DFT results

1. non-crystalline Hf–La–Ba–O (26.9 at.% Hf, 6.3 at.% La, 1.7 at.% Ba and 65 at.% O): r2SCAN+rVV10 (remark: a learned potential made the glass) Cahill minimum lattice thermal conductivity at 300 K 0.81 W/(m·K), high-temperature minimum thermal conductivity (Cahill model) 0.89 W/(m·K), longitudinal elastic wave speed 4.48 km s⁻¹, transverse sound velocity 2.31 km s⁻¹
2. non-crystalline SiB:H (39 at.% Si, 45 at.% B and 16 at.% H, 1.946 g/cm3): r2SCAN+rVV10 (remark: a learned potential made the glass) Cahill minimum lattice thermal conductivity at 300 K 1.3 W/(m·K), high-temperature minimum thermal conductivity (Cahill model) 1.6 W/(m·K), longitudinal elastic wave speed 7.55 km s⁻¹, transverse sound velocity 4.48 km s⁻¹
3. amorphous Si63Y25Al12 oxide: r2SCAN+rVV10 (remark: a learned potential made the glass) Cahill minimum lattice thermal conductivity at 300 K 1.0 W/(m·K), high-temperature minimum thermal conductivity (Cahill model) 1.2 W/(m·K), longitudinal elastic wave speed 5.58 km s⁻¹, transverse sound velocity 3.21 km s⁻¹
4. non-crystalline AsSeS (atomic ratio As:Se:S = 9:6:85): r2SCAN+rVV10 (remark: a learned potential made the glass; its conductivities tend to be high) Cahill minimum lattice thermal conductivity at 300 K 0.30 W/(m·K), high-temperature minimum thermal conductivity (Cahill model) 0.31 W/(m·K), longitudinal elastic wave speed 2.41 km s⁻¹, transverse sound velocity 1.30 km s⁻¹
5. non-crystalline Al–Si–La–O (25 at.% Al, 7.3 at.% Si, 6.2 at.% La and 61.5 at.% O): r2SCAN+rVV10 (remark: a learned potential made the glass) Cahill minimum lattice thermal conductivity at 300 K 1.2 W/(m·K), high-temperature minimum thermal conductivity (Cahill model) 1.4 W/(m·K), longitudinal elastic wave speed 6.35 km s⁻¹, transverse sound velocity 3.46 km s⁻¹
6. non-crystalline PTeSe$_8$: r2SCAN+rVV10 (remark: a learned potential made the glass; its conductivities tend to be high) Cahill minimum lattice thermal conductivity at 300 K 0.24 W/(m·K), high-temperature minimum thermal conductivity (Cahill model) 0.25 W/(m·K), longitudinal elastic wave speed 2.12 km s⁻¹, transverse sound velocity 1.12 km s⁻¹
7. non-crystalline In–Zn–O (36.1 at.% In, 4.9 at.% Zn and 59 at.% O): r2SCAN+rVV10 (remark: a learned potential made the glass) Cahill minimum lattice thermal conductivity at 300 K 0.88 W/(m·K), high-temperature minimum thermal conductivity (Cahill model) 0.98 W/(m·K), longitudinal elastic wave speed 4.97 km s⁻¹, transverse sound velocity 2.43 km s⁻¹
8. non-crystalline Si–Al–O–N (38.4 at.% Si, 4.3 at.% Al, 5.7 at.% O and 51.6 at.% N): r2SCAN+rVV10 (remark: a learned potential made the glass) Cahill minimum lattice thermal conductivity at 300 K 1.6 W/(m·K), high-temperature minimum thermal conductivity (Cahill model) 2.3 W/(m·K), longitudinal elastic wave speed 9.73 km s⁻¹, transverse sound velocity 5.61 km s⁻¹